First-principles data

PBEsol+D3(BJ) run on tetragonal B₂SbP (P4̄m2, tetragonal) (remark: doubtful: it includes the strain energy of another functional's geometry) finished: ΔH_mix relative to BP (F4̄3m) and BSb (F4̄3m) = 123.3 meV atom⁻¹